Calculated properties

- Mg2SCl2 (P-3m1): r2SCAN+rVV10 volume of the conventional unit cell 101.5 Å³, number of atoms in the cell 5
- CuAgIn2Se4 (I-4): DFT-HSE06 conventional cell volume 424.3 Å³, number of atoms in the cell 16
- Fe2Ga2Te5 (Pmn21): r2SCAN+rVV10 cell volume 1022 Å³, number of atoms in the cell 36, volume per atom 28.39 Å³
- ordered SrCaSi0.25Ge0.75 (I4mm): optPBE-vdW volume of the conventional unit cell 759.6 Å³, number of atoms in the cell 24, volume per atom 31.65 Å³
- CaMnTiN3 (calcium manganese titanium nitride) (Pmmn): DFT-r2SCAN conventional cell volume (72 atoms) 895.7 Å³
- Ca2YAgSe4 (calcium yttrium silver selenide) (P2/m): MS-PBEl volume of the conventional unit cell (Z = 1) 206.1 Å³
- SrCu2Al (P63/mmc): DFT-PBEsol cell volume 165.1 Å³, number of atoms in the cell 8
- MnFe3B4 (manganese iron boride) (C2/c): MACE-MPA-0 (machine-learned potential) conventional cell volume 248.8 Å³, number of formula units Z 4
- Ce2Ru2Al (Cmce): DFT-PBEsol unit cell volume 392.0 Å³, number of atoms in the cell 20
- Mg2Sn4S5Se (Pmm2): MACE-MPA-0 (machine-learned potential) unit-cell volume 280.5 Å³, number of atoms in the cell 12
- Ag2InBr8 (silver indium bromide) (C2/m): r2SCAN+rVV10 unit cell volume 694.3 Å³, number of formula units Z 2
- HfZrW2C4 (hafnium zirconium tungsten carbide) (C2/m): PET-MAD-S 1.6 (machine-learned potential) conventional cell volume 182.2 Å³, number of formula units Z 2
- SrMg2P2 (strontium magnesium phosphide) (P-3m1): DFT-r2SCAN volume of the conventional unit cell (5 atoms) 115.8 Å³
- Ti2MoGe6 (titanium molybdenum germanide) (C222): DFT-r2SCAN volume of the conventional unit cell 278.6 Å³, number of atoms in the cell 18
- Nb (Im-3m): GFN1-xTB (tight binding) unit cell volume (2 atoms) 38.11 Å³
- Cu4MgNb2Te8 (C2): DFT-r2SCAN unit cell volume (Z = 2) 897.9 Å³
- Hg6S5Te (P3m1): PET-OMat-S (machine-learned potential) unit cell volume (Z = 1) 342.0 Å³, volume per atom 28.50 Å³
- Hf2AgN (P63/mmc): OFR2 cell volume V (Z = 2) 125.7 Å³, volume per atom 15.71 Å³
- KZn2I5 (potassium zinc iodide) (C2): DFT-HSE06 cell volume V (Z = 2) 698.2 Å³, volume per atom 43.63 Å³
- Ta3Ga2 intermetallic (P4/mbm): PET-MAD-S 1.6 (machine-learned potential) cell volume (10 atoms) 165.1 Å³
- HfZrSnO6 (hafnium zirconium tin oxide) (P3m1): DFT-r2SCAN conventional cell volume (Z = 1) 97.75 Å³, volume per atom 10.86 Å³
- ZrCu (Cm): DFT-r2SCAN cell volume V (Z = 8) 277.6 Å³
- ordered CdS0.5Se0.5 (P4/mmm): MACE-MPA-0 (machine-learned potential) volume of the unit cell (4 atoms) 89.19 Å³
- Cd2PCl (P3m1): DFT-PBEsol unit cell volume 109.0 Å³, number of formula units Z 1, volume per atom 27.26 Å³